| compound | symmetry | case | functional | remark | formation energy with Fermi level at valence band top (charge 0) [eV] | formation energy with Fermi level at valence band top (charge -1) [eV] |
|---|---|---|---|---|---|---|
| Ag2PSe3 | P212121 | Va_{Ag}, site 4a at 0.23 0.29 0.37, in the growth that favours it most | r2SCAN with HSE06 band edges | From another starting structure this defect rearranged the whole cell, so a lower form exists, its energies are upper limits, and its levels may be wrong | 0.46 | 0.57 |